crystal & symmetry & theory & density [g/cm³] & energy above competing phases [meV/atom] \\
\hline
Rb2FeO4 & Pnma & r²SCAN+U & 3.78 & 54 \\